DFT results

Within r2SCAN+rVV10, Ca(001) on Ti-ended Ti2AlC(0001) (211 MAX structure) is found to have a work of separation of 1.98 J/m², a work of adhesion (limited to the metal's work of cohesion) of 1.10 J/m², a contact angle θ of 0 deg and an equilibrium interfacial distance d0 of 2.90 Å.